DFT results

crystal & space group & theory & result \\
\hline
Ni2SrP2 & #139 & DFT (r2SCAN) & plasma frequency 4.9 eV; root-mean-square Fermi velocity 0.52 ×10⁶ m/s; spin-summed Fermi-level DOS 0.58 per eV per atom; λ_e-ph 0.60; transport EPC parameter 0.67; phonon energy at 50% of the integrated transport EPC strength λ_tr 14 meV \\
HfZr2C3 & P-3m1 & PBEsol + spin-orbit coupling & plasma energy ħω_p along a 3.1 eV; c-axis plasma frequency 3.2 eV \\
BaGe6 & #63 & DFT (r2SCAN) & plasma frequency 4.5 eV; root-mean-square Fermi velocity 0.71 ×10⁶ m/s; logarithmic average phonon frequency ω_log 11 meV; root-mean-square phonon energy ħω_2 weighted by electron–phonon coupling 15 meV; Eliashberg function moment 2∫ω α²F(ω) dω 150 meV²; energy below which phonons contribute 50% of the EPC constant λ 10 meV \\
half-Heusler MgAuSn & F-43m & PBEsol + spin-orbit coupling & plasma frequency 6.3 eV; root-mean-square Fermi velocity 0.98 ×10⁶ m/s; spin-summed Fermi-level DOS 0.34 per eV per atom; λ_e-ph 0.30; transport EPC parameter 0.29; phonon energy at 50% of the integrated transport EPC strength λ_tr 14 meV \\
Ni7Ge & #225 & DFT-PBEsol & majority-spin plasma energy 2.6 eV; N(E_F) for majority spin 0.19 per eV per atom; electron-phonon coupling strength in the majority-spin channel 0.07; majority-spin transport electron-phonon coupling constant 0.072; Drude plasma energy ħω_p in the minority-spin channel 2.8 eV; N(E_F) for minority spin 1.31 per eV per atom \\